rhombohedral RbTl<sub>2</sub>WO<sub>3</sub>F<sub>3</sub> (space group R3) by r2SCAN+rVV10 → net moment per formula unit 0.00 μB
La3Pd2Cu3 (space group P-62m) by r2SCAN meta-GGA → total spin moment 0.00 μB/formula unit
tetragonal Mg<sub>4</sub>Mn<sub>4</sub>Sn<sub>3</sub>Ge (space group I4mm) by DFT-LDA (remark: another spin order may be lower) → total spin moment 12.66 μB per formula unit
PbFCl-type LaSeF by r2SCAN meta-GGA → magnetic moment 0.00 μB/formula unit
monoclinic Rb<sub>2</sub>Ru<sub>2</sub>Re<sub>4</sub>Te<sub>11</sub> (space group C2/c) by r2SCAN meta-GGA → magnetic moment 0.00 μB/formula unit
cubic MnPd<sub>2</sub>Pb (space group Fm-3m) by DFT-LDA → net moment 4.18 μB/formula unit
potassium manganese oxide KMnO4 (space group Pnma, no. 62) by r2SCAN+U → total spin moment 0.00 μB per formula unit
orthorhombic K<sub>2</sub>LiVO<sub>4</sub> (space group P2<sub>1</sub>2<sub>1</sub>2<sub>1</sub>) by DFT (PBEsol) → total spin moment 0.00 μB per formula unit
tetragonal LaNi<sub>4</sub>Sn<sub>2</sub> (space group I4/mcm) by r2SCAN+rVV10 → net magnetic moment 0.00 μB/formula unit
monoclinic PdTi<sub>3</sub>O<sub>8</sub> (space group P2/m) by HSE06 hybrid DFT → total spin moment per formula unit 0.00 μB
NiVF7 (space group P-1) by r2SCAN+U → magnetic moment 0.00 μB/formula unit
Sr3SiO5 (space group I4/mcm) by r2SCAN meta-GGA → net moment 0.00 μB per formula unit
tetragonal Mg<sub>16</sub>Hf<sub>15</sub>RuN<sub>32</sub> (space group P-4m2) by r2SCANh (remark: the magnetic order is undecided) → total spin moment per formula unit 2.00 μB
tetragonal Rb<sub>2</sub>NiRhF<sub>6</sub> (space group I4/mmm) by r2SCAN+U → magnetic moment 0.00 μB per formula unit
hexagonal Fe<sub>3</sub>Ge<sub>2</sub>B (space group P6/mmm) by r2SCAN meta-GGA → total spin moment 0.00 μB per formula unit
NaCl-type CaTe by r2SCAN meta-GGA → net magnetic moment 0.00 μB/formula unit
triclinic InI<sub>2</sub>Br (space group P1) by r2SCAN+rVV10 → net magnetic moment per formula unit 0.00 μB
monoclinic MoWAu<sub>10</sub> (space group C2/m) by AM05 (remark: another spin order may be lower) → magnetic moment 1.38 μB/formula unit
cubic Ni<sub>6</sub>PdPt (space group Fm-3m) by r2SCAN meta-GGA → total spin moment 5.46 μB/formula unit
Tl2Ba2O5 (space group Pnma) by r2SCAN meta-GGA → total magnetic moment 0.00 μB/formula unit
MgMn2O4 (space group Fddd) by WC → net moment 0.00 μB per formula unit
tetragonal Sr<sub>2</sub>Ag<sub>2</sub>NiO<sub>2</sub>Se<sub>2</sub> (space group I4/mmm) by HISS (remark: other calculations of this phase find no net moment) → magnetic moment per formula unit 2.00 μB
trigonal InMgTiCl<sub>6</sub> (space group P312) by vdW-DF-C09 (remark: another spin order may be lower) → total spin moment 1.00 μB per formula unit
YMnVSi2 (space group I-4m2) by r2SCAN meta-GGA (remark: doubtful) → total spin moment per formula unit 0.80 μB
trigonal GeSe<sub>2</sub> (space group P-3m1) by optB88-vdW → magnetic moment 0.00 μB/formula unit
BaCu4VO(PO4)4 (space group P4212) by r2SCAN+U+rVV10 → net magnetic moment 0.00 μB/formula unit
cubic K<sub>3</sub>NaTa<sub>4</sub>O<sub>12</sub> (space group Im-3m) by r2SCAN meta-GGA → net magnetic moment 0.00 μB per formula unit
Li2CaNpBr8 (space group P-1) by r2SCAN+U → net magnetic moment per formula unit 3.0 μB
cubic KWSbO<sub>6</sub> (space group F-43m) by r2SCAN meta-GGA → magnetic moment 0.00 μB per formula unit
trigonal ZrVS<sub>3</sub>Se (space group P3m1) by HSE06 hybrid DFT (remark: another spin order may be lower) → total spin moment 1.00 μB per formula unit
hexagonal CsAs (space group P6<sub>3</sub>/mmc) by r2SCAN meta-GGA → net moment per formula unit 0.00 μB
tetragonal La<sub>2</sub>FeAlO<sub>6</sub> (space group P4/mmm) by DFT (PBE) (remark: doubtful; another spin order may be lower) → magnetic moment per formula unit 2.45 μB